At the DFT (LDA) level, Sc2TiGeO7 (Cm) shows a conventional cell volume (Z = 2) of 270.7 Å³. According to DFT (LDA), rhombohedral LaScSb₂O₆ (R3m) has a unit cell volume (hexagonal axes) of 514.2 Å³ and a number of atoms in the cell of 30. At the r²SCAN+rVV10 level, GaAl2AsS3 (Pmm2) shows a cell volume of 154.6 Å³ and a number of formula units Z of 1. According to DFT-PBEsol, tetragonal Pa-Rh-Pd compound PaRhPd₂ (P4/mmm) has a cell volume of 66.48 Å³ and a number of atoms in the cell of 4. According to DFT-HSE06, tetragonal cesium niobate (CsNbO₃) (P4mm) has a cell volume V (Z = 1) of 90.51 Å³. According to DFT-PBEsol, hexagonal tantalum molybdenum nitride (Ta₅MoN₆) (P6̄m2) has a unit-cell volume of 126.5 Å³ and a number of formula units Z of 1. According to r²SCAN+rVV10, tetragonal cesium magnesium chloride (Cs₃Mg₂Cl₇) (I4/mmm) has a cell volume (24 atoms) of 684.5 Å³. According to DFT-r2SCAN, Na4MgGe2S6 (C2) has a volume of the conventional unit cell of 553.0 Å³ and a number of formula units Z of 2. According to DFT-r2SCAN, tetragonal Mg-Ir-Sn compound MgIr₂Sn (P4/mmm) has a cell volume of 63.12 Å³ and a number of formula units Z of 1. At the DFT-r2SCAN level, orthorhombic magnesium mercury zinc sulfide (MgHg₂Zn₂S₅) (Imm2) shows a unit-cell volume (20 atoms) of 450.7 Å³. At the DFT-PBE level, AgSnTeSe (R3m) shows a volume of the conventional unit cell (hexagonal axes) of 309.0 Å³, a number of formula units Z of 3 and a volume per atom of 25.75 Å³. At the DFT-HSE06 level, rhombohedral Tl₃VSe₃S (R3m) shows a unit cell volume (hexagonal axes, 24 atoms) of 715.3 Å³.